First-principles data

formula, space group, system, theory, remark, result, expt.
rhombohedral potassium hexachlorocadmate (011̄2) surface, R3̄c, "outermost layer Cl, subsurface 2 K, from the bulk band edges", r²SCAN+rVV10, -, surface ionization energy 7.25 eV, -
triclinic SrMgSn(PO₄)₂, P1̄, -, r²SCAN, -, elastic stiffness C45 6.9 GPa; elastic stiffness C46 -4.7 GPa; elastic stiffness C56 -7.8 GPa, -
monoclinic C₅H₈ClN₃, C2/m, -, r²SCAN+rVV10 and r²SCAN, -, electron Fröhlich coupling constant 5.02; electron-polaron binding energy E_b 229 meV; Fröhlich α (holes) 8.58; average ħω_LO 42 meV, -
monoclinic BiTe₂, C2/m, p-type carriers, r²SCAN with spin–orbit coupling, "The undoped crystal's own electrons and holes change the coefficient by 10 μV/K or more up to 10¹⁹ per cm³ at 300 K, up to 10¹⁹ at 600 K and up to 10²⁰ at 900 K, and the second set's often at heavier doping and lower temperature too. Those values hang on the gap, and on giving electrons and holes the same relaxation time. r2SCAN usually makes a gap too narrow. HSE06 gives these bands a gap of 0.15 eV", maximum power factor divided by relaxation time at 300 K 11 ×10¹⁰ W/(m K² s); maximum power factor divided by relaxation time at 600 K 32 ×10¹⁰ W/(m K² s); maximum power factor divided by relaxation time at 900 K 45 ×10¹⁰ W/(m K² s), -
M2-phase vanadium dioxide, -, -, HSE, -, ε_∞ 7.36; RI 2.71; double refraction 0.148; reflectance in the transparent region below the gap 0.213; electronic polarizability 4.81 Å³ per formula unit, "VO2 (P21/c): electronic permittivity = 9.7, refractive index = 2.59"
monoclinic BaBi₂Ga₂O₇, C2, at a temperature of 600 K, r²SCAN, -, 50% thermal conductivity accumulation frequency 33 cm-1; 90% thermal conductivity accumulation frequency 197 cm-1, -
AgIn5Se8, C2, -, r²SCAN+rVV10, -, energy above the convex hull 1 meV/atom; cohesive energy of the solid 3.34 eV atom⁻¹; crystal density 5.50 g cm⁻³, -
trigonal V₃Fe₂Pt, P3m1, -, SCAN, doubtful, "near-Fermi-level density of states (DOS, window half-width ≈ 0.2 eV) 1.041 states/eV per atom; spin polarization around the Fermi energy -18.02 %; maximum atom-resolved spin moment 2.839 Bohr magnetons", -
Ti2MoCu6, P6/mmm, at 4.5 GPa, r²SCAN, -, length of lattice vector a 7.247 Å; unit cell dimension c 2.487 Å; crystal density 8.409 g cm⁻³; average nearest-neighbor distance ⟨d_NN⟩ 2.438 Å; mean Mo-site bond distance (CN = 14) 2.683 Å, -
V5Pt3, P-4m2, -, RPA@r²SCAN, -, ΔE_f -0.47 eV atom⁻¹, -
KScS2, P63/mmc, -, r²SCAN with spin–orbit coupling, -, SOC-induced valence-band spin splitting 0.00 meV; spin-splitting parameter α of the valence band 0.00 eV Å; conduction-band spin splitting Δ_c 0.00 meV; spin-splitting coefficient α_CB 0.00 eV Å, -
monoclinic RuNbO₄, C2/m, spin-paired calculation, r²SCAN, -, ΔE_f -2.04 eV atom⁻¹, -
orthorhombic ScNiZn, Cmcm, -, r²SCAN, -, main component V_zz of the EFG tensor at Sc 1.45 ×10²¹ V/m²; EFG asymmetry (Sc) 0.24; modulus of the scandium nuclear quadrupole coupling e²Qq/h 7.72 MHz; highest pure quadrupole resonance frequency of scandium 1.64 MHz; main component V_zz of the EFG tensor at Ni 1.37 ×10²¹ V/m²; EFG asymmetry (Ni) 0.02, -
monoclinic Ti₆CuAl₃, P2₁/m, -, r²SCAN, -, average volume per atom 16.0 Å³/atom, -
rhombohedral SrHgO₂, R3̄m, p-type carriers, r²SCAN with spin–orbit coupling, -, maximum power factor divided by relaxation time at 300 K 17 ×10¹⁰ W/(m K² s); maximum power factor divided by relaxation time at 600 K 48 ×10¹⁰ W/(m K² s); maximum power factor divided by relaxation time at 900 K 68 ×10¹⁰ W/(m K² s), -
orthorhombic LaYbS₃, Pnma, at a temperature of 300 K, r²SCAN, -, phonon thermal conductivity in the a direction inside one 100 nm grain 1.4 W m-1 K-1; lattice thermal conductivity along the b axis within a single 100 nm grain 1.1 W m-1 K-1; lattice thermal conductivity along the c axis within a single 100 nm grain 1.1 W m-1 K-1, -
orthorhombic KCrF₄, Cmcm, -, HSE, -, magnitude of the largest Cr magnetic moment within atomic spheres 2.40 Bohr magnetons, -
orthorhombic aluminum tetraoxycarbide, Cmc2₁, -, Boltzmann equation in r²SCAN, -, "coherence fraction κ_C/(κ_P + κ_C) at 300 K from r2SCAN BTE calculations 1.00 %; r2SCAN Boltzmann-transport lattice thermal conductivity anisotropy (highest/lowest direction) at 300 K 1.61; lattice contribution to the thermal conductivity along the least conducting axis at 300 K, calculated by solving the BTE with the r²SCAN functional 37.10 W m-1 K-1; average phonon broadening relative to mode frequency at 300 K from the BTE with the r2SCAN functional 0.40 %; orientationally averaged κ_lat at 300 K from r2SCAN 47.73 W m-1 K-1", -
monoclinic Fr₃CuAg₂Bi₂, C2/m, C2/m atomic arrangement with 33% mixed pairs, GGA-PBEsol, -, relative energy taking the C2/m atomic ordering with 67% unlike-species pairs as zero 0.011 meV/atom, -
ThGa2, I41/amd, -, r²SCAN, -, unscreened free-electron (Drude) plasma energy 2.03 eV; lowest unscreened intraband plasma energy over electric-field directions 1.92 eV; lowest plasmon frequency 14.27 eV; fraction of incident sunlight absorbed by an opaque specimen 44 %; daylight transmittance of a 10 nm film 19 %; width of the photon-energy range with hyperbolic dispersion 0.00 eV, -
Cr2TiO5, P-1, -, r²SCAN+U, -, average volume per atom 10.2 Å³/atom, -
hexagonal BaZn₂Ga₃, P6/mmm, -, r²SCAN, -, main component V_zz of the EFG tensor at Ba 5.65 ×10²¹ V/m²; EFG asymmetry (Ba) 0.00; modulus of the barium nuclear quadrupole coupling e²Qq/h 32.2 MHz; highest pure quadrupole resonance frequency of barium 16.1 MHz; main component V_zz of the EFG tensor at Zn -3.71 ×10²¹ V/m²; EFG asymmetry (Zn) 0.00, -
tetragonal PtAlNbO₆, P4̄2₁m, -, r²SCAN, -, crystal density 7.21 g cm⁻³; E_compound − E_competing phases 34 meV/atom; cohesive energy of the solid 5.87 eV atom⁻¹, -
tetragonal FePdNi₆, P4/mmm, -, DFT-LDA, -, bulk modulus K 246 GPa, -